DFT (r2SCAN) run on La₂SrC₆ in P2₁/c, temperature: 900, phases: crystal finished: V_cryst (AIMD, 900 K) = 17.53 Å3/atom